Calculations on 1T-TiSSe (P3m1) with rVV10 yield a cell volume V (3 atoms) of 63.22 Å³. With BEEF-vdW, we obtain for Ca$_2$PtAu (Amm2) a cell volume V (Z = 2) of 201.1 Å³. Calculations on SnGe2SiTe8 (P-4) with HISS (remark: doubtful: it relaxed to a cell whose proportions differ from the given one's by over 8%) yield a cell volume V (12 atoms) of 433.2 Å³. With r2SCAN, we obtain for Sc$_4$PtCu$_2$Zn (R$\bar{3}$m) a volume of the conventional unit cell (hexagonal axes, 24 atoms) of 420.5 Å³. With PBEsol, we obtain for Ti$_2$AgCu$_3$ (P3m1) a unit cell volume of 83.50 Å³, a number of formula units Z of 1 and a volume per atom of 13.92 Å³. With PBEsol, we obtain for Pd$_3$Hg (I4/mmm) a unit cell volume (Z = 2) of 125.3 Å³. Calculations on Y$_4$Pt$_4$GaSn (P4/m) with r2SCAN yield a unit cell volume of 215.7 Å³ and a number of atoms in the cell of 10. With r2SCAN+rVV10, we obtain for CdAlCl$_4$ (C2/m) a unit cell volume of 689.8 Å³, a number of formula units Z of 4 and a volume per atom of 28.74 Å³. With PBEsol+D3(BJ), we obtain for Na$_2$HCl (R$\bar{3}$m) a conventional cell volume (hexagonal axes, 12 atoms) of 207.4 Å³. Calculations on CsNa$_2$TaSe$_3$S (Cm) with r2SCAN yield a cell volume of 515.9 Å³ and a number of atoms in the cell of 16. With r2SCAN+rVV10, we obtain for ScSeS (Pnma) a conventional cell volume of 558.5 Å³, a number of atoms in the cell of 24 and a volume per atom of 23.27 Å³. Calculations on Zn$_2$TiSiO$_6$ (P4/mmm) with PBE yield a unit cell volume (Z = 1) of 101.1 Å³. Calculations on HgCdZn$_2$TeSe$_3$ (Pm) with SevenNet-0 (machine-learned potential) yield a unit-cell volume of 453.3 Å³, a number of formula units Z of 2 and a volume per atom of 28.33 Å³. With r2SCAN, we obtain for SrCaSmBiO$_6$ (P$\bar{1}$) a cell volume V of 295.6 Å³, a number of atoms in the cell of 20 and a volume per atom of 14.78 Å³. Calculations on pyrite-type SnN$_2$ with r2SCAN yield a unit cell volume of 131.9 Å³, a number of formula units Z of 4 and a volume per atom of 10.99 Å³. With PBE, we obtain for anatase TiO$_2$ (I4$_1$/amd) a unit cell volume of 139.8 Å³, a number of atoms in the cell of 12 and a volume per atom of 11.65 Å³. Calculations on Mg3SeS2 (Pm) with PET-OMAD-S+D3(BJ) (machine-learned potential) yield a volume of the unit cell (Z = 2) of 275.5 Å³. Calculations on Hf$_3$Al$_3$C$_5$ (P6$_3$/mmc) with SevenNet-0 (machine-learned potential) yield a volume of the unit cell (Z = 2) of 263.8 Å³. With r2SCAN, we obtain for Cs4Co2Mo2N7 (P-1) a volume of the unit cell of 627.6 Å³ and a number of atoms in the cell of 30. With r2SCAN, we obtain for Nb$_2$N$_3$ (P4$_2$/nmc) a cell volume V (Z = 2) of 102.8 Å³ and a volume per atom of 10.28 Å³. Calculations on Co2Pt3PdSi3 (Amm2) with PET-OMat-S (machine-learned potential) yield a unit-cell volume (18 atoms) of 248.9 Å³. Calculations on UCoSb$_2$ (P4/nmm) with HSE06 (remark: not the ground state; doubtful) yield a unit cell volume (Z = 2) of 175.4 Å³. Calculations on CsTmZnTe$_3$ (Cmcm) with PBE yield a unit cell volume (Z = 4) of 888.2 Å³. With rVV10, we obtain for AsSCl (P3m1) a unit cell volume of 69.16 Å³ and a number of atoms in the cell of 3. With PET-MAD-S 1.6 (machine-learned potential), we obtain for Ga$_3$AlP$_4$ (P$\bar{4}$3m) a volume of the unit cell of 162.5 Å³, a number of atoms in the cell of 8 and a volume per atom of 20.32 Å³. Calculations on NaBaGaS$_3$ (Pnma) with HSE06 yield a unit cell volume (Z = 8) of 1219 Å³ and a volume per atom of 25.39 Å³. Calculations on Y$_2$OBr$_3$ (C2/m) with r2SCAN+rVV10 yield a unit cell volume (Z = 4) of 602.6 Å³ and a volume per atom of 25.11 Å³. With LDA, we obtain for Ag2ZrCl6 (R-3) a unit cell volume (hexagonal axes) of 598.3 Å³ and a number of formula units Z of 3. With SevenNet-l3i5 (machine-learned potential), we obtain for Ga4N2PSb (Cm) a conventional cell volume (Z = 2) of 315.5 Å³. With MACE-MPA-0 (machine-learned potential), we obtain for CrMoB$_2$ (I$\bar{4}$m2) a volume of the conventional unit cell of 150.9 Å³, a number of atoms in the cell of 16 and a volume per atom of 9.432 Å³. With MACE-MPA-0 (machine-learned potential), we obtain for IrPtGe$_2$Si$_2$ (R$\bar{3}$m) a cell volume (hexagonal axes) of 305.6 Å³ and a number of formula units Z of 3. With PBEsol, we obtain for AgNiAl (R3m) a unit-cell volume (hexagonal axes) of 125.5 Å³ and a number of atoms in the cell of 9.